Calculated properties

Q: What does r²SCAN+SOC give for orthorhombic Ba₂Bi₂O₇ (Imma) (remark: The undoped crystal's own electrons and holes change the coefficient by 10 μV/K or more up to 10¹⁸ per cm³ at 600 K and up to 10²⁰ at 900 K, and the second set's often at heavier doping and lower temperature too. Those values, of which some even have their sign reversed, hang on the gap, and on giving electrons and holes the same relaxation time. r2SCAN usually makes a gap too narrow. HSE06 gives these bands a gap of 1.47 eV)?
A: The intrinsic carrier concentration at 600 K is 2.3e+17 cm⁻³ and the intrinsic carrier concentration at 900 K is 3.3e+18 cm⁻³.

Q: What does DFT-r2SCAN give for tetragonal Ti₅TaAl₄ (P4/mmm)?
A: The unscreened Drude plasma frequency ħω_p is 2.86 eV, the lowest of the three principal unscreened plasma energies is 1.01 eV, the energy of the lowest plasmon mode is 17.48 eV, the plasmonic FOM (−Re ε/Im ε) at 633 nm is 0.07, the solar absorptivity of the opaque material is 42 % and the luminous transmittance T_lum for a 10 nm thin film is 21 %.

Task: estimate the r²SCAN+rVV10 result for trigonal Ca₂YSe₃ (P3̄m1).
Answer: Drude plasma frequency 3.28 eV, vF,rms 6.58 ×10⁵ m/s, ρ0 × λ 30.5 ×10⁻¹⁶ Ω m², ħω_p,min 1.60 eV, Drude plasma energy (maximum over directions) 3.86 eV and product of resistivity and electron mean free path along the most favourable axis 22.2 ×10⁻¹⁶ Ω m²

Task: estimate the DFT-r2SCAN result for tetragonal Rh₂WO₆ (P4₂/mnm).
Answer: magnetization M 0.00 μB per atom

Task: estimate the DFT-PBEsol result for hexagonal NaTaO₂ (P6₃/mmc).
Answer: wavenumber of the lowest-lying optical phonon at the Brillouin zone centre (negative if imaginary) 57.67 cm^-1, average ε∞ 7.388 and static refractive index n(0) averaged over directions 2.718

Task: estimate the DD-RSH-CAM result for C on the O site (C_O) in ε-bismuth trioxide (site 8e at 0.13 0.06 0.83) (remark: further charges may be stable).
Answer: trap level Et − Ev (4+/2-) 3.09 eV and trap depth Ec − Et (4+/2-) 0.86 eV

Q: What does r²SCAN+rVV10 shifted to the HSE06 gap give for monoclinic KCuSbBr₆ (C2)?
A: The long-wavelength limit of the optical refractive index n∞ is 2.10, the high-frequency dielectric constant ε∞ is 4.40, the optical constant n at 589 nm is 2.12, the long-wavelength birefringence is 0.135, the 589 nm birefringence is 0.263 and the direct absorption edge (α = 1 μm⁻¹) is 1.48 eV.

Q: What does r²SCAN, from the Fermi surface give for cubic AgAl₃ (Pm3̄m)?
A: The ⟨ωp⟩ is 10.51 eV.

Task: estimate the r²SCAN+rVV10 result for monoclinic KSc₃S₅ (C2/m).
Answer: shear modulus 30 GPa and Young's modulus 76 GPa

Q: What does DFT (LDA) give for orthorhombic gallium orthoarsenate (Cmmm)?
A: The wavenumber of the lowest-lying optical phonon at the Brillouin zone centre (negative if imaginary) is 83.33 cm^-1.

Q: What does r²SCAN+rVV10 give for the (301) surface of BiSbS3 (Pnma)?
A: The surface energy is 0.34 J/m^2.

Q: What does r²SCAN+D4 give for the (101) surface of La2Cu2Ga (P4/mbm) (7.0 Å film)?
A: The surface energy is 1.14 J/m^2.

Task: estimate the DFT-r2SCAN result for tetragonal Mn₂O₂Se (I4/mmm).
Answer: unscreened Drude plasma frequency ħω_p 6.01 eV, energy of the lowest plasmon mode 3.94 eV, optical transparency window width ΔE above the plasmon 0.00 eV, plasmonic FOM (−Re ε/Im ε) at 633 nm 3.4 and solar absorptivity of the opaque material 35 %

Q: What does DFT-r2SCAN give for monoclinic PrTa₃O₉ (P2₁/m)?
A: The me*[010] is 0.58 m0, the me* at 11° from [101̄] is 0.96 m0 and the effective mass of conduction electrons along a direction inclined 22° to the reciprocal lattice vector a* is 2.3 m0.

Experimentally, Nd2SiO4Se (Pbcm) has a density of 6.246 g/cm³ (orthorhombic, 111 K, X-ray density).
Q: What does DFT-r2SCAN give for orthorhombic Nd₂SiO₄Se (Pbcm)?
A: The shear modulus is 59.0 GPa, the Young's modulus is 150 GPa, the ν is 0.27, the ρ_calc is 6.18 g/cm3, the hydrostatic bulk modulus is 111 GPa and the elastic anisotropy (universal index) is 0.10.

Q: What does DFT-r2SCAN give for monoclinic Mg₂RuIrZn₂ (Cm) (2 + 2 superlattice)?
A: The density of electronic states g(E) within roughly 0.4 eV on either side of the Fermi level is 0.431 states/eV per atom, the spin polarization near the Fermi level is -21.55 % and the maximum local spin moment is 0.784 Bohr magnetons.